Formula; Symmetry; Theory; Result
Zn4MnOS4; Cm; r2SCAN meta-GGA; "electrons per atom (filled shells, S 3p) 5.2; band centre from the valence band top (filled shells, S 3p) -2.80 eV"
BiO2; I4/m; r2SCAN meta-GGA; "electrons per atom (filled shells, Bi 6s) 1.5; band centre from the Fermi level (filled shells, Bi 6s) -9.29 eV; electrons per atom (filled shells, Bi 6p) 1.2; band centre from the Fermi level (filled shells, Bi 6p) -4.85 eV; electrons per atom (filled shells, O 2p) 4.9; band centre from the Fermi level (filled shells, O 2p) -3.40 eV"